Calculated properties

* Ag$_{3}$InGeO$_{5}$ in Cm, no. 8: r²SCAN calculated band gap 0.17 eV